SrLaMg<sub>2</sub>Ru [P4/mmm, no. 123] / r²SCAN / modulus of rigidity: 20.9 GPa / elastic modulus: 53.8 GPa / Poisson's ratio ν: 0.29 / volumetric mass density: 4.24 g/cm³ / bulk modulus −V(∂P/∂V): 39.8 GPa / Ranganathan–Ostoja-Starzewski anisotropy index: 2.0
FeRhAs<sub>4</sub> [P2/m, no. 10] / r²SCAN / modulus of rigidity: 94.6 GPa / elastic modulus: 230 GPa / Poisson's ratio ν: 0.22 / volumetric mass density: 7.77 g/cm³ / bulk modulus −V(∂P/∂V): 128 GPa / Ranganathan–Ostoja-Starzewski anisotropy index: 1.1
AgPN<sub>2</sub> [I-42d, no. 122] / r2SCAN+rVV10 / modulus of rigidity: 88 GPa / elastic modulus: 231 GPa
Ba<sub>2</sub>Fe<sub>3</sub>PdAs<sub>4</sub> [Ibam, no. 72] / r²SCAN / modulus of rigidity: 31 GPa / elastic modulus: 79 GPa
Ti<sub>7</sub>Rh [Immm, no. 71] / r²SCAN / modulus of rigidity: 48 GPa
Cu<sub>2</sub>FeIrO<sub>4</sub> [P-3m1, no. 164] / r2SCAN+U / modulus of rigidity: 44.4 GPa / elastic modulus: 123 GPa / Poisson's ratio ν: 0.38 / volumetric mass density: 7.67 g/cm³ / bulk modulus −V(∂P/∂V): 163 GPa / Ranganathan–Ostoja-Starzewski anisotropy index: 1.9
BiInTe2 [R3m] / r2SCAN+rVV10 / modulus of rigidity: 14 GPa / elastic modulus: 36 GPa
Y<sub>3</sub>Rh<sub>2</sub>Pd [P4/mmm, no. 123] / r²SCAN / modulus of rigidity: 31.4 GPa / elastic modulus: 86.1 GPa / Poisson's ratio ν: 0.37 / volumetric mass density: 7.85 g/cm³ / bulk modulus −V(∂P/∂V): 109 GPa / Ranganathan–Ostoja-Starzewski anisotropy index: 0.27
WMoNiB<sub>2</sub> [Imm2, no. 44] / r²SCAN / modulus of rigidity: 203 GPa / elastic modulus: 506 GPa / Poisson's ratio ν: 0.25 / volumetric mass density: 11.7 g/cm³ / bulk modulus −V(∂P/∂V): 331 GPa / Ranganathan–Ostoja-Starzewski anisotropy index: 0.17
NiRu<sub>3</sub> [P6<sub>3</sub>/mmc, no. 194] / r²SCAN / modulus of rigidity: 136 GPa / elastic modulus: 355 GPa
NbRhP<sub>2</sub> [Pnma, no. 62] / r²SCAN / modulus of rigidity: 105 GPa / elastic modulus: 266 GPa / Poisson's ratio ν: 0.27 / volumetric mass density: 7.31 g/cm³ / bulk modulus −V(∂P/∂V): 195 GPa / Ranganathan–Ostoja-Starzewski anisotropy index: 0.32
Mg3Au3Zn2 [Immm] / r²SCAN / modulus of rigidity: 19.4 GPa / elastic modulus: 54.2 GPa / Poisson's ratio ν: 0.40 / volumetric mass density: 9.79 g/cm³ / bulk modulus −V(∂P/∂V): 85.8 GPa / Ranganathan–Ostoja-Starzewski anisotropy index: 26
trirutile Al<sub>2</sub>TeO<sub>6</sub> / r²SCAN / modulus of rigidity: 147 GPa / elastic modulus: 362 GPa / Poisson's ratio ν: 0.23 / volumetric mass density: 5.32 g/cm³ / bulk modulus −V(∂P/∂V): 225 GPa / Ranganathan–Ostoja-Starzewski anisotropy index: 0.76
VAu3 [P4/nmm] / r²SCAN / modulus of rigidity: 32.9 GPa / elastic modulus: 91.2 GPa / Poisson's ratio ν: 0.39 / volumetric mass density: 15.7 g/cm³ / bulk modulus −V(∂P/∂V): 131 GPa / Ranganathan–Ostoja-Starzewski anisotropy index: 6.0
Y<sub>2</sub>O<sub>2</sub>(O<sub>2</sub>) [C2/m, no. 12] / r²SCAN / modulus of rigidity: 48.8 GPa / elastic modulus: 132 GPa / Poisson's ratio ν: 0.35 / volumetric mass density: 5.20 g/cm³ / bulk modulus −V(∂P/∂V): 142 GPa / Ranganathan–Ostoja-Starzewski anisotropy index: 6.6
ScZr<sub>5</sub>Al<sub>6</sub> [Immm, no. 71] / r²SCAN / modulus of rigidity: 59.1 GPa / elastic modulus: 149 GPa / Poisson's ratio ν: 0.26 / volumetric mass density: 4.77 g/cm³ / bulk modulus −V(∂P/∂V): 104 GPa / Ranganathan–Ostoja-Starzewski anisotropy index: 1.1
V6FeNi [Pm-3] / r²SCAN / modulus of rigidity: 108 GPa / elastic modulus: 274 GPa
Ba<sub>5</sub>Bi<sub>3</sub>O [I4/mcm, no. 140] / r2SCAN+rVV10 / modulus of rigidity: 20 GPa / elastic modulus: 49 GPa
ZrNi<sub>2</sub>RuBe<sub>2</sub> [Cmmm, no. 65] / r²SCAN / modulus of rigidity: 104 GPa / elastic modulus: 263 GPa
Nb<sub>2</sub>NiAs [P2<sub>1</sub>/m, no. 11] / r²SCAN / modulus of rigidity: 94 GPa / elastic modulus: 246 GPa
La6Mg23Ru [Fm-3m] / r²SCAN / modulus of rigidity: 23.3 GPa / elastic modulus: 58.3 GPa / Poisson's ratio ν: 0.25 / volumetric mass density: 3.16 g/cm³ / bulk modulus −V(∂P/∂V): 39.5 GPa / Ranganathan–Ostoja-Starzewski anisotropy index: 0.47
ordered ScTe<sub>0.5</sub>Se<sub>0.5</sub> [R3m, no. 160] / r²SCAN / modulus of rigidity: 46.7 GPa / elastic modulus: 117 GPa / Poisson's ratio ν: 0.25 / volumetric mass density: 5.43 g/cm³ / bulk modulus −V(∂P/∂V): 77.8 GPa / Ranganathan–Ostoja-Starzewski anisotropy index: 0.31
C<sub>12</sub>H<sub>8</sub>FeN<sub>10</sub> [C2/m, no. 12] / r2SCAN+rVV10 / modulus of rigidity: 4.7 GPa / elastic modulus: 13.0 GPa / Poisson's ratio ν: 0.40 / volumetric mass density: 1.68 g/cm³ / bulk modulus −V(∂P/∂V): 19.1 GPa / Ranganathan–Ostoja-Starzewski anisotropy index: 19
MgNi4Zn8 [I4/mmm] / r²SCAN / modulus of rigidity: 52 GPa / elastic modulus: 136 GPa
MnCuZnGa [Pmmm, no. 47] / r²SCAN / modulus of rigidity: 63.0 GPa / elastic modulus: 159 GPa / Poisson's ratio ν: 0.26 / volumetric mass density: 7.85 g/cm³ / bulk modulus −V(∂P/∂V): 110 GPa / Ranganathan–Ostoja-Starzewski anisotropy index: 0.34
La2Ni2O12PbRu2Sr [#146] / r²SCAN / modulus of rigidity: 55 GPa / elastic modulus: 149 GPa
TeSe<sub>3</sub>O [P1, no. 1] / r2SCAN+rVV10 / modulus of rigidity: 5.0 GPa / elastic modulus: 13.2 GPa / Poisson's ratio ν: 0.31 / volumetric mass density: 4.64 g/cm³ / bulk modulus −V(∂P/∂V): 11.0 GPa / Ranganathan–Ostoja-Starzewski anisotropy index: 4.8
glaserite-type Na<sub>3</sub>Fe(PO<sub>4</sub>)<sub>2</sub> / r2SCAN+U / modulus of rigidity: 46 GPa / elastic modulus: 117 GPa
Ni6Pt [C2/m] / r²SCAN / modulus of rigidity: 97.4 GPa / elastic modulus: 254 GPa / Poisson's ratio ν: 0.30 / volumetric mass density: 11.4 g/cm³ / bulk modulus −V(∂P/∂V): 213 GPa / Ranganathan–Ostoja-Starzewski anisotropy index: 0.76
Pa<sub>3</sub>Al [Pm-3m, no. 221] / r²SCAN / modulus of rigidity: 52 GPa / elastic modulus: 134 GPa
Sr<sub>2</sub>As [I4/mmm, no. 139] / r2SCAN+rVV10 / modulus of rigidity: 25.8 GPa / elastic modulus: 62.0 GPa / Poisson's ratio ν: 0.20 / volumetric mass density: 4.29 g/cm³ / bulk modulus −V(∂P/∂V): 34.0 GPa / Ranganathan–Ostoja-Starzewski anisotropy index: 0.28
Hg<sub>2</sub>BeTe<sub>3</sub> [Cmc2<sub>1</sub>, no. 36] / r2SCAN+rVV10 / modulus of rigidity: 19.7 GPa / elastic modulus: 52.0 GPa / Poisson's ratio ν: 0.32 / volumetric mass density: 7.36 g/cm³ / bulk modulus −V(∂P/∂V): 48.2 GPa / Ranganathan–Ostoja-Starzewski anisotropy index: 0.32